Simulation summary

PBEsol+SOC run on TiGe (titanium germanide) (F-43m) finished: unit cell volume = 192.1 Å³, number of atoms in the cell = 8
DFT-r2SCAN run on Co6AlGe (cobalt aluminum germanide) (Fm-3m) finished: unit cell volume (32 atoms) = 370.6 Å³, volume per atom = 11.58 Å³
DFT-r2SCAN run on VRh6Al (P4/mmm) finished: unit cell volume = 108.2 Å³, number of atoms in the cell = 8
DFT-r2SCAN run on Ba9Sr40Zn26 (P2/m) finished: unit cell volume (75 atoms) = 3138 Å³, volume per atom = 41.84 Å³
DFT-r2SCAN run on Cs6HgBiF2 (cesium mercury bismuth fluoride) (Fm-3m) finished: unit cell volume (40 atoms) = 1687 Å³
r2SCAN+rVV10 run on CsPbIO6 (P312) finished: unit cell volume (9 atoms) = 170.9 Å³, volume per atom = 18.99 Å³
DFT-r2SCAN run on CuNb2O6 (Pbcn) finished: unit cell volume = 406.8 Å³, number of atoms in the cell = 36
DFT-r2SCAN run on Fe13Ge2 (P-1) finished: unit cell volume = 179.2 Å³, number of atoms in the cell = 15
DFT-r2SCAN run on Ruddlesden-Popper Ti2Ca3O7 finished: unit cell volume = 574.9 Å³, number of formula units Z = 4
r2SCAN+rVV10 run on V3O8H (P21/m) finished: unit cell volume = 262.8 Å³, number of formula units Z = 2
r2SCAN+rVV10 run on UHCl2 (P63/mmc) finished: unit cell volume (Z = 2) = 171.1 Å³
r2SCAN+rVV10 run on CsRb3K2Bi2 (P3m1) finished: unit cell volume (8 atoms) = 391.0 Å³